Q: What does Boltzmann transport at a constant relaxation time (r2SCAN's bands fitted to HSE06's, with spin-orbit coupling) give for TiS₃ (titanium trisulfide) in P2₁/m, monoclinic (temperature: 600, bands: hse06, doping: 21)?
A: The S (p-type, 10²¹ cm⁻³, 600 K, constant τ) is 87 μV/K, the hole conductivity effective mass at p = 10²¹ cm⁻³ and 600 K is 0.99 m0, the Fermi surface complexity factor at a hole concentration of 10²¹ cm⁻³ and 600 K is 1.9, the peak thermoelectric power factor (PF) for holes at 600 K with a constant relaxation time of 10 fs is 17.4 μW/(cm K²), the p-type PF_max (best axis, 600 K, τ = 10 fs) is 70.3 μW/(cm K²) and the best-to-worst-axis S²σ ratio at 600 K, at the hole concentration that maximizes the best-axis S²σ is 52.9.